When monoclinic U2W3Si4 (space group No. 14) is calculated with PBEsol with Hubbard-I f levels, the calculated gap in the Hubbard-I limit, where it is zero or a 4f level sets it is 0.0 eV.
We ran PBEsol with Hubbard-I f levels on SmCd2Ga2 (space group I4/mmm) and found that its calculated gap in the Hubbard-I limit, where it is zero or a 4f level sets it is 0.0 eV.
When Sm7Hg6Si2 (space group I4/mmm) is calculated with PBEsol with Hubbard-I f levels, the calculated gap in the Hubbard-I limit, where it is zero or a 4f level sets it is 0.0 eV.